First-principles data

- PdCl2 (C2/c, no. 15): r²SCAN+rVV10 chain–chain binding energy E_bind 132 meV/Å
- NbMnRh2 (Fm-3m, no. 225): r²SCAN volume per atom 15.1 Å3/atom
- NaTaO3 (R3m): r²SCAN+rVV10 wavenumber of the softest optical phonon 51 cm-1, highest Γ-point phonon frequency including LO–TO splitting 886 cm-1, vibrational frequency of Na with all other atoms fixed 125 cm-1
- PdAsSe (P213): PET-OMAD-S (machine-learned potential) arithmetic mean of the Voigt and Reuss shear moduli 36.00 GPa, Young's modulus E in the Hill approximation 96.73 GPa, C11 161.2 GPa, C12 73.86 GPa, C44 31.63 GPa, Poisson's ratio from the Hill-averaged bulk and shear moduli 0.343